Calculated properties

We ran r2SCAN on RhTl$_2$K$_3$O$_6$ (C2/m) and found that its n-type DOS effective mass is 0.71 mₑ, its effective density of states in the conduction band at room temperature is 1.5e+19 per cm³, its energy offset of the second conduction band from the first is 1.65 eV, its effective hole mass is 4.3 mₑ, its m$_{dh}$* is 7.3 mₑ and its effective density of states in the valence band at room temperature is 4.9e+20 per cm³.